formula, symmetry, functional, formation energy [eV per atom]
ScNiSn, Pnma, DFT-PBEsol, -0.68
hexagonal BiNa2Cs, P63/mmc, r2SCAN+rVV10, -0.45
tetragonal HfH, P4/nmm, DFT-r2SCAN, -0.39
trigonal ScLuTeO6, P312, r2SCAN+rVV10, -2.74